## FePtSbO6 (P-31c)
r2SCAN+U results
ΔE_f: -1.3 eV per atom

## Os2OBr8 (C2/m, monoclinic)
r2SCAN+rVV10 results
ΔE_f: -0.3 eV per atom

## La2HfTiO4N2 (Pc, monoclinic)
DFT-r2SCAN results
ΔE_f: -3.0 eV per atom

## Ba2CdO3 (Immm, orthorhombic)
DFT (LDA) results
remark: doubtful: it includes the strain energy of another functional's geometry
ΔE_f: -2.4 eV per atom

## Ba3SrLa2O6 (C2)
DFT-r2SCAN results
ΔE_f: -2.9 eV per atom

## Ba3In2I8 (C2/m)
r2SCAN+rVV10 results
ΔE_f: -1.5 eV per atom

## ZrNi2Cd3 (P6/mmm, hexagonal)
r2SCAN+rVV10 results
ΔE_f: 0.1 eV per atom

## Zr3InC (C2/m)
DFT-r2SCAN results
ΔE_f: -0.6 eV per atom

## HfMnGa5 (P4/mmm, tetragonal)
DFT-r2SCAN results
ΔE_f: -0.3 eV per atom

## MgCoNi (Amm2)
DFT-r2SCAN results
ΔE_f: -0.1 eV per atom

## Na2AgRhBr6 (R3, rhombohedral)
r2SCAN+rVV10 results
ΔE_f: -1.0 eV per atom

## Rb4ClF3 (Cmmm, orthorhombic)
r2SCAN+rVV10 results
ΔE_f: -2.7 eV per atom

## CaMg5Bi3 (P63/mmc, hexagonal)
DFT-r2SCAN results
ΔE_f: -0.2 eV per atom

## Sr2NiPtN (P4/mmm)
DFT-r2SCAN results
ΔE_f: -0.7 eV per atom

## IrBe15Sn16As32 (P1, triclinic)
DFT-r2SCAN results
ΔE_f: -0.2 eV per atom

## TiIrF5 (Cmmm, orthorhombic)
r2SCAN+U+rVV10 results
ΔE_f: -2.7 eV per atom

## Ti16GaSi31 (C2, monoclinic)
DFT-r2SCAN results
ΔE_f: -0.5 eV per atom

## CrCd3Al28Sb32 (P-43m)
r2SCAN+rVV10 results
ΔE_f: -0.2 eV per atom

## Ba4CaMo3O12 (Immm, orthorhombic)
r2SCAN+U results
ΔE_f: -2.8 eV per atom

## ScBiOS2 (Ima2, orthorhombic)
BLYP results
ΔE_f: -1.6 eV per atom

## SiB20P20 (P1, triclinic)
DFT-r2SCAN results
ΔE_f: -0.5 eV per atom

## Ba2SrLa3Ca6 (I4mm, tetragonal)
optB86b-vdW results
remark: doubtful: it includes the strain energy of another functional's geometry
ΔE_f: 0.1 eV per atom

## CuHgPCl (I4/mmm, tetragonal)
r2SCAN+rVV10 results
ΔE_f: -0.1 eV per atom

## LiCoN (Pnma, orthorhombic)
DFT-r2SCAN results
ΔE_f: -0.3 eV per atom

## Ca4SeSF4 (Cmmm, orthorhombic)
PET-MAD-S 1.6+D3(BJ) (machine-learned potential) results
ΔE_f: -3.5 eV per atom

## Sr6(Te2O6)(TeO3)2Br4 (C2/m, monoclinic)
DFT-r2SCAN results
ΔE_f: -2.2 eV per atom

## RbCdP (P63/mmc)
DFT-PBEsol results
ΔE_f: -0.3 eV per atom

## ordered Sn0.5Si2.5N4 (Pm, monoclinic)
DFT (LDA) results
ΔE_f: -1.2 eV per atom

## Sc2CdGa3 (P3m1)
r2SCAN+SOC results
ΔE_f: -0.5 eV per atom

## AuSc6S4 (Cmcm, orthorhombic)
DFT-r2SCAN results
ΔE_f: -1.7 eV per atom

## MnPtGe (Pnma, orthorhombic)
DFT-r2SCAN results
ΔE_f: -0.5 eV per atom

## perovskite CaHfS3
r2SCAN+rVV10 results
ΔE_f: -2.1 eV per atom